Crystal & Symmetry & Functional & Result \\
\hline
Hf4BN3 & Pm-3m & r²SCAN & average Bader volume of Hf 11.4 Å^3; average Bader volume of B 14.0 Å^3; average Bader volume of N 12.4 Å^3 \\
Al5 Rh2 & P63/mmc & r²SCAN & average Bader volume of Rh 33.1 Å^3; average Bader volume of Al 7.9 Å^3 \\
Sr2TiNbO6 & C2/m & r2SCAN+U & average Bader volume of Sr 15.9 Å^3; average Bader volume of Ti 7.0 Å^3; average Bader volume of Nb 9.2 Å^3; average Bader volume of O 12.9 Å^3 \\
C14H10AgN5O3S2 & P2/c & r2SCAN+rVV10 & average Bader volume of Ag 22.1 Å^3; average Bader volume of C 10.0 Å^3; average Bader volume of O 16.1 Å^3; average Bader volume of N 10.6 Å^3; average Bader volume of H 5.6 Å^3; average Bader volume of S 25.6 Å^3 \\
Bi1 Co2 Sc5 & I4/mcm & r²SCAN & average Bader volume of Sc 13.8 Å^3; average Bader volume of Co 26.4 Å^3; average Bader volume of Bi 43.8 Å^3 \\
Ag2 Br6 Cs2 Pd1 & C2/m & r2SCAN+rVV10 & average Bader volume of Cs 38.0 Å^3; average Bader volume of Ag 21.4 Å^3; average Bader volume of Pd 20.7 Å^3; average Bader volume of Br 35.0 Å^3 \\
O8 Sr3 Ta2 & R-3m & r²SCAN & average Bader volume of Sr 17.2 Å^3; average Bader volume of Ta 11.4 Å^3; average Bader volume of O 16.2 Å^3 \\
Ba1 Ge1 O8 V2 & P-3 & r²SCAN & average Bader volume of Ba 24.1 Å^3; average Bader volume of Ge 5.8 Å^3; average Bader volume of V 7.6 Å^3; average Bader volume of O 15.7 Å^3 \\
Ir2 Si4 Y1 & Pnma & r²SCAN & average Bader volume of Y 13.6 Å^3; average Bader volume of Ir 22.7 Å^3; average Bader volume of Si 12.6 Å^3 \\
Br6 K1 Rb1 Re1 & P-31c & r2SCAN+rVV10 & average Bader volume of Rb 30.0 Å^3; average Bader volume of K 23.0 Å^3; average Bader volume of Re 15.0 Å^3; average Bader volume of Br 39.3 Å^3 \\
Ga3 Rh1 Y1 & Pm-3m & r²SCAN & average Bader volume of Y 14.8 Å^3; average Bader volume of Rh 19.8 Å^3; average Bader volume of Ga 17.4 Å^3 \\
PbTcO4I & C2/m & r2SCAN+rVV10 & average Bader volume of Pb 23.7 Å^3; average Bader volume of Tc 11.1 Å^3; average Bader volume of O 17.9 Å^3; average Bader volume of I 46.6 Å^3 \\
Cd1 Mg1 Se2 & Pmn21 & r2SCAN+rVV10 & average Bader volume of Mg 6.5 Å^3; average Bader volume of Cd 21.9 Å^3; average Bader volume of Se 36.0 Å^3 \\
NaSr2MnH6 & Fm-3m & r²SCAN & average Bader volume of Na 8.1 Å^3; average Bader volume of Sr 18.5 Å^3; average Bader volume of Mn 12.6 Å^3; average Bader volume of H 9.2 Å^3 \\
Ac1 Al3 B4 O12 & R32 & r²SCAN & average Bader volume of Al 3.3 Å^3; average Bader volume of Ac 19.1 Å^3; average Bader volume of B 1.4 Å^3; average Bader volume of O 13.0 Å^3 \\
Mg2ZnBi2 & Ibam & r2SCAN+rVV10 & average Bader volume of Mg 8.0 Å^3; average Bader volume of Zn 19.0 Å^3; average Bader volume of Bi 45.1 Å^3 \\
C4H8CdF4MoN2O4 & P3221 & r2SCAN+rVV10 & average Bader volume of N 13.9 Å^3; average Bader volume of H 3.3 Å^3; average Bader volume of Cd 14.8 Å^3; average Bader volume of Mo 8.8 Å^3; average Bader volume of C 10.0 Å^3; average Bader volume of O 18.0 Å^3 \\
F5 Rb1 Sb1 Tl1 & Cmcm & r²SCAN & average Bader volume of Rb 24.5 Å^3; average Bader volume of Tl 29.2 Å^3; average Bader volume of Sb 19.4 Å^3; average Bader volume of F 15.3 Å^3 \\
F2 Na9 O20 Si4 U3 & P2/m & r2SCAN+U & average Bader volume of Na 8.6 Å^3; average Bader volume of U 15.0 Å^3; average Bader volume of Si 2.8 Å^3; average Bader volume of O 17.1 Å^3; average Bader volume of F 17.2 Å^3 \\
Ag1 Al3 Pd12 & P4/mmm & r²SCAN & average Bader volume of Pd 16.6 Å^3; average Bader volume of Ag 15.0 Å^3; average Bader volume of Al 7.1 Å^3 \\
Au3 C6 Co1 K1 N6 & P312 & r²SCAN & average Bader volume of K 20.7 Å^3; average Bader volume of Co 9.0 Å^3; average Bader volume of Au 26.5 Å^3; average Bader volume of C 11.8 Å^3; average Bader volume of N 19.4 Å^3 \\
Cu2 Sc7 Te2 & Imm2 & r²SCAN & average Bader volume of Sc 14.7 Å^3; average Bader volume of Cu 33.2 Å^3; average Bader volume of Te 37.0 Å^3 \\
Ag2 Au2 Bi1 & C2/m & r²SCAN & average Bader volume of Ag 17.4 Å^3; average Bader volume of Au 21.1 Å^3; average Bader volume of Bi 22.0 Å^3 \\
Cs2NiF5 & P4/mmm & r2SCAN+U & average Bader volume of Cs 34.0 Å^3; average Bader volume of Ni 7.1 Å^3; average Bader volume of F 14.6 Å^3 \\